At the HSE06 level, the silicon–silicon complex (Si_Hf–Si_Hf) in ZrHfO4 [#7] (chemically ordered alloy) (remark: the host may rearrange around Si_Hf–Si_Hf(+2); shallow levels aren't counted) shows a highest stable charge of 2 e.
According to HSE06, the carbon–tin complex (C_O–Sn_Ga) in beta-Ga2O3 (remark: C_O–Sn_Ga(+5) may not be converged; shallow levels aren't counted) has a highest stable charge of 5 e.